crystal; symmetry; case; theory; result
SnGe; F-43m; +0.8% biaxial strain in the (001) plane; r²SCAN; "density 5.475 g/cm³; mean distance to the nearest neighbour 2.661 Å; shortest distance from Sn to its first shell of neighbours 2.661 Å; longest distance from Sn to its first shell of neighbours 2.661 Å; strain normal to the (001) plane -0.695 %"
BAs; P63/mmc; sheet, 2 layers; rev-vdW-DF2; cleavage energy 0.33 J/m2